- Ga2AsTe (P-3m1, No. 164): r2SCAN+rVV10 unit cell volume 212.5 Å³, number of atoms in the cell 8
- rhodochrosite (MnCO3) (R-3c, No. 167): rev-vdW-DF2 unit cell volume (hexagonal axes) 306.0 Å³, number of formula units Z 6, volume per atom 10.20 Å³
- La2Pd2Se (R-3m, No. 166): r2SCAN+rVV10 unit cell volume (hexagonal axes) 385.9 Å³, number of atoms in the cell 15
- HfNb2Pt (P42/mmc, No. 131): PET-OMat-S (machine-learned potential) unit cell volume 146.2 Å³, number of atoms in the cell 8, volume per atom 18.27 Å³
- Sc3In2GaN6 (P3m1, No. 156): PBEsol unit cell volume (12 atoms) 136.2 Å³, volume per atom 11.35 Å³
- RhIrP (Fm-3m, No. 225): r2SCAN unit cell volume 1352 Å³, number of atoms in the cell 96
- BaPdZn2 (R-3m, No. 166): TM (remark: doubtful: the cell isn't fully relaxed) unit cell volume (hexagonal axes, 12 atoms) 282.1 Å³
- InGaSe3 (R-3, No. 148): PBE unit cell volume (hexagonal axes) 733.5 Å³, number of formula units Z 6
- Pt (Fm-3m, No. 225): r2SCAN unit cell volume (4 atoms) 61.29 Å³
- PtSbP (P213, No. 198): r2SCANh unit cell volume (Z = 4) 226.6 Å³
- CsRbTeS2 (Pmn21, No. 31): r2SCAN+rVV10 unit cell volume (10 atoms) 331.7 Å³
- cubic BaF2 (Fm-3m): r2SCAN+rVV10 unit cell volume 234.1 Å³, number of atoms in the cell 12
- LaSi2NbO8 (I-4m2): MACE-MPA-0 (machine-learned potential) unit cell volume 294.0 Å³, number of formula units Z 2
- AgZn2AlTe4 (I-42m): r2SCAN+rVV10 unit cell volume (16 atoms) 466.6 Å³
- Mn4FePtCo4 (P4mm, No. 99): r2SCAN unit cell volume (10 atoms) 121.3 Å³
- Be2Pb2PAs3 (C2, No. 5): PBEsol unit cell volume 357.1 Å³, number of atoms in the cell 16, volume per atom 22.32 Å³